- FeCo5Ga2 (space group I4/mmm): r2SCAN meta-GGA formation energy -0.16 eV atom⁻¹
- BaCaGa (space group P4/nmm): r2SCAN meta-GGA net magnetization 0.31 Bohr magnetons per atom
- hexagonal Sc5Pb3 (space group No. 193): r2SCAN meta-GGA imaginary part of the interband dielectric function at 0.5 eV 23, imaginary part of the interband dielectric function at 0.75 eV 18, imaginary part of the interband dielectric function at 1 eV 19, imaginary part of the interband dielectric function at 1.25 eV 22, imaginary part of the interband dielectric function at 1.5 eV 27, imaginary part of the interband dielectric function at 2 eV 20
- tetragonal La4Co3Al16 (space group No. 123): r2SCAN meta-GGA shortest Co–Al bond length 2.41 Å, nearest-neighbour spacing d(Al–Al) 2.55 Å, shortest La–Al bond length 3.08 Å